First-principles data

Ba5CaGa4 (C2/m) / r²SCAN / volume dependence of the magnetic moment, ∂ln m/∂ln V 0.97 / bulk modulus of elasticity 15.2 GPa
BaPd<sub>6</sub>O<sub>12</sub> (No. 12) / r²SCAN / volume dependence of the magnetic moment, ∂ln m/∂ln V 0.41 / bulk modulus of elasticity 129 GPa
Zr<sub>5</sub>TaZn<sub>4</sub> (No. 123) / r²SCAN / volume dependence of the magnetic moment, ∂ln m/∂ln V 5.51 / bulk modulus of elasticity 116 GPa
Fe(CO<sub>3</sub>)<sub>2</sub> (No. 147) / r2SCAN+U+rVV10 / volume dependence of the magnetic moment, ∂ln m/∂ln V 0.17 / bulk modulus of elasticity 37.3 GPa
Mn<sub>2</sub>Pd<sub>3</sub>Au<sub>4</sub> (No. 12) / r²SCAN / volume dependence of the magnetic moment, ∂ln m/∂ln V 0.24 / bulk modulus of elasticity 151 GPa
ZrTaRu<sub>2</sub> (No. 123) / r²SCAN / volume dependence of the magnetic moment, ∂ln m/∂ln V 4.95 / bulk modulus of elasticity 212 GPa
Ti<sub>2</sub>CoIr (No. 123) / r²SCAN / volume dependence of the magnetic moment, ∂ln m/∂ln V 0.77 / bulk modulus of elasticity 201 GPa
Sc3CoIn2 (P4/mmm) / r²SCAN / volume dependence of the magnetic moment, ∂ln m/∂ln V 0.83 / bulk modulus of elasticity 80.5 GPa
tantalum disulfide (No. 194) / r2SCAN+rVV10 / volume dependence of the magnetic moment, ∂ln m/∂ln V 0.69 / bulk modulus of elasticity 29.1 GPa
ZrMn<sub>5</sub>Al<sub>7</sub> (No. 8) / r²SCAN / volume dependence of the magnetic moment, ∂ln m/∂ln V 1.50 / bulk modulus of elasticity 95.7 GPa
Ca<sub>2</sub>Mn<sub>2</sub>Ge<sub>2</sub>N (No. 12) / r²SCAN / volume dependence of the magnetic moment, ∂ln m/∂ln V 0.75 / bulk modulus of elasticity 71.3 GPa
Sc<sub>3</sub>MgAl (No. 63) / r²SCAN / volume dependence of the magnetic moment, ∂ln m/∂ln V 0.20 / bulk modulus of elasticity 64.3 GPa